Calculated properties

formula; symmetry; theory; result
Ta3Mn3C; I41md; r²SCAN; "Ta 5d contribution to N(EF) in states per eV per Ta atom 0.39; Mn 3d contribution to N(EF) in states per eV per Mn atom 0.32; C 2p contribution to N(EF) in states per eV per C atom 0.064"
Y4GaGe3; Pmm2; r²SCAN; "Y 4d contribution to N(EF) in states per eV per Y atom 0.79; Ga 4s contribution to N(EF) in states per eV per Ga atom 0.011; Ga 4p contribution to N(EF) in states per eV per Ga atom 0.28; Ge 4s contribution to N(EF) in states per eV per Ge atom 0.007; Ge 4p contribution to N(EF) in states per eV per Ge atom 0.17"
AuSb4; P21/c; r²SCAN+rVV10; "Au 5d contribution to N(EF) in states per eV per Au atom 0.15; Sb 5s contribution to N(EF) in states per eV per Sb atom 0.056; Sb 5p contribution to N(EF) in states per eV per Sb atom 0.34"
LaNiRhSnSb; P4/nmm; r²SCAN; "Sb 5s contribution to N(EF) in states per eV per Sb atom 0.094; Sb 5p contribution to N(EF) in states per eV per Sb atom 0.38"
Y2Pd2Al; Immm; r²SCAN; "Y 4d contribution to N(EF) in states per eV per Y atom 0.67; Pd 4d contribution to N(EF) in states per eV per Pd atom 0.19; Al 3p contribution to N(EF) in states per eV per Al atom 0.73"
Sr2Au3In4Bi; P-4m2; r²SCAN; "Sr 4d contribution to N(EF) in states per eV per Sr atom 0.36; Au 5d contribution to N(EF) in states per eV per Au atom 0.066; In 5s contribution to N(EF) in states per eV per In atom 0.041; In 5p contribution to N(EF) in states per eV per In atom 0.38; Bi 6s contribution to N(EF) in states per eV per Bi atom 0.023; Bi 6p contribution to N(EF) in states per eV per Bi atom 0.25"
Zr3CoIr2Al3; P-62m; r²SCAN; "Zr 4d contribution to N(EF) in states per eV per Zr atom 0.48; Co 3d contribution to N(EF) in states per eV per Co atom 0.65; Ir 5d contribution to N(EF) in states per eV per Ir atom 0.27; Al 3p contribution to N(EF) in states per eV per Al atom 0.29"
Ca3TaNb2N6; C2/m; r²SCAN; "Ca 3d contribution to N(EF) in states per eV per Ca atom 0.17; Ta 5d contribution to N(EF) in states per eV per Ta atom 0.55; Nb 4d contribution to N(EF) in states per eV per Nb atom 1.22; N 2p contribution to N(EF) in states per eV per N atom 0.15"
La5P4Te; Immm; r²SCAN+rVV10; "La 5d contribution to N(EF) in states per eV per La atom 0.35; La 4f contribution to N(EF) in states per eV per La atom 0.039; P 3p contribution to N(EF) in states per eV per P atom 0.053; Te 5s contribution to N(EF) in states per eV per Te atom 0.001; Te 5p contribution to N(EF) in states per eV per Te atom 0.037"
Sc4RuPd2In; R-3m; r²SCAN; "Sc 3d contribution to N(EF) in states per eV per Sc atom 0.55; Ru 4d contribution to N(EF) in states per eV per Ru atom 0.43; Pd 4d contribution to N(EF) in states per eV per Pd atom 0.35; In 5s contribution to N(EF) in states per eV per In atom 0.053; In 5p contribution to N(EF) in states per eV per In atom 0.66"
CrMnCoGe; F-43m; r²SCAN; "Cr 3d contribution to N(EF) in states per eV per Cr atom 0.48; Mn 3d contribution to N(EF) in states per eV per Mn atom 0.061; Co 3d contribution to N(EF) in states per eV per Co atom 0.30; Ge 4s contribution to N(EF) in states per eV per Ge atom 0.014; Ge 4p contribution to N(EF) in states per eV per Ge atom 0.11"
Rh5GaAl4; P4/mmm; r²SCAN; "Rh 4d contribution to N(EF) in states per eV per Rh atom 0.28; Ga 4s contribution to N(EF) in states per eV per Ga atom 0.009; Ga 4p contribution to N(EF) in states per eV per Ga atom 0.13; Al 3p contribution to N(EF) in states per eV per Al atom 0.12"